First-principles data

RPBE predicts that the (10-10) facet of Nb3W2Si3C in P63/mcm has an adsorption energy of H by RPBE of -0.64 eV, an adsorption energy of O by RPBE of -0.84 eV and an adsorption energy of H less that of O by RPBE of 0.20 eV. RPBE predicts that the (100) facet of Mo2N in I41/amd (slab: large) has an adsorption energy of H by RPBE of -0.62 eV, an adsorption energy of N by RPBE of -1.44 eV and an adsorption energy of H less that of N by RPBE of 0.82 eV. RPBE predicts that Ni2In3 in P-3m1 has an adsorption energy of H by RPBE of -0.20 eV, an adsorption energy of OH by RPBE of 0.20 eV and an adsorption energy of H less that of OH by RPBE of -0.40 eV. RPBE gives the (100) surface of SrSi8As3 in C2/m an adsorption energy of H by RPBE of -0.84 eV, an adsorption energy of OH by RPBE of -2.39 eV and an adsorption energy of H less that of OH by RPBE of 1.55 eV. RPBE gives the (0001) surface of Zr3Pt10Au2 in P3m1 an adsorption energy of H by RPBE of -0.21 eV, an adsorption energy of OH by RPBE of 1.21 eV and an adsorption energy of H less that of OH by RPBE of -1.42 eV. RPBE predicts that the (131) facet of MnCoB3 in Cmcm has an adsorption energy of H by RPBE of -0.30 eV, an adsorption energy of OH by RPBE of -0.55 eV and an adsorption energy of H less that of OH by RPBE of 0.25 eV. RPBE predicts that the (100) facet of Ag2TiNbSe4 in Cm (slab: large) (remark: relaxed again to an a axis 15% longer than its try's) has an adsorption energy of H by RPBE of 0.26 eV, an adsorption energy of CO by RPBE of -0.25 eV and an adsorption energy of H less that of CO by RPBE of 0.52 eV. RPBE predicts that the (001) facet of Pt3BiSbSe2 in C2/m has an adsorption energy of H by RPBE of 0.04 eV. RPBE gives the (110) facet of Ac2CdTl in Fm-3m an adsorption energy of H by RPBE of -0.429 eV, an adsorption energy of CO by RPBE of -0.80 eV and an adsorption energy of H less that of CO by RPBE of 0.37 eV. RPBE gives the (110) surface of chalcopyrite ZnGeSb2 in I-42d (remark: relaxed again to a volume 9% larger than its try's) an adsorption energy of H by RPBE of 0.05 eV, an adsorption energy of OH by RPBE of 0.06 eV and an adsorption energy of H less that of OH by RPBE of -0.01 eV. RPBE gives Ni2BiSb in P-6m2 (slab: large) an adsorption energy of H by RPBE of -0.24 eV, an adsorption energy of S by RPBE of -0.63 eV and an adsorption energy of H less that of S by RPBE of 0.39 eV. RPBE gives the (107) facet of Ce2Zn in I4/mmm (slab: large) an adsorption energy of H by RPBE of -0.47 eV.